First-principles data

Formula, Space group, Functional, Result
monoclinic Li₂Pd₃O₇, C2/m, r²SCAN, cell volume V (Z = 4) 519.8 Å³
monoclinic Cu₅In₄Sn, Cm, r²SCAN, unit cell volume (20 atoms) 359.8 Å³
cubic Ni₂ZrSn, Fm3̄m, vdW-DF2, unit cell volume 271.0 Å³; number of atoms in the cell 16; volume per atom 16.94 Å³
Ti3Ru2Ga3, P-62m, GGA-PBEsol, volume of the conventional unit cell 122.0 Å³; number of formula units Z 1; volume per atom 15.25 Å³
Cs3PS3, R3m, TM, "unit-cell volume (hexagonal axes, 21 atoms) 681.5 Å³; volume per atom 32.45 Å³"
Ho2NiAs2, P63/mmc, r²SCAN, unit-cell volume 201.7 Å³; number of atoms in the cell 10
AuCuMn2As2, P-4m2, PET-OMat-S (machine-learned potential), volume of the unit cell 98.15 Å³; number of atoms in the cell 6
Zr2Sn, P63/mmc, r2SCAN+D3(BJ)-ATM, cell volume V 131.1 Å³; number of formula units Z 2
monoclinic Mg₃WP₄, C2/c, r2SCAN+rVV10, conventional cell volume 559.7 Å³; number of formula units Z 4
orthorhombic Pm₂GaSbO₇, Imma, r²SCAN, volume of the conventional unit cell 558.4 Å³; number of atoms in the cell 44
NbOI3, C2, rev-vdW-DF2, unit cell volume 617.7 Å³; number of formula units Z 4
cubic ZrAl₃, -, r²SCAN, cell volume V (Z = 1) 68.07 Å³